Calculated properties

HSE06 predicts that HfGe₇O₁₆ (space group P2, No. 3) has a cell volume (Z = 1) of 404.9 Å³ and a volume per atom of 16.87 Å³.

PBEsol gives SnHfS₄ (space group Pc, No. 7) a conventional cell volume (Z = 2) of 238.8 Å³.

vdW-DF-cx predicts that anatase titania has a unit-cell volume (Z = 4) of 136.3 Å³.

r²SCAN+rVV10 gives Bi₂Cs₄O₅ (space group Cm, No. 8) a cell volume V of 595.3 Å³, a number of formula units Z of 2 and a volume per atom of 27.06 Å³.

r²SCAN+SOC predicts that RuTi4Al5 (space group P4/mmm) has a conventional cell volume (Z = 1) of 156.5 Å³.

r2SCAN predicts that In₂Zr₃N₂ (space group P3̄m1, No. 164) has a unit cell volume (7 atoms) of 119.8 Å³ and a volume per atom of 17.11 Å³.

HSE06 gives BiInKCs (space group R3m, No. 160) a volume of the unit cell (hexagonal axes, Z = 3) of 543.6 Å³.

r2SCAN predicts that WNb2Mo3Co7 (space group R3m) (remark: doubtful) has a conventional cell volume (hexagonal axes) of 514.5 Å³ and a number of formula units Z of 3.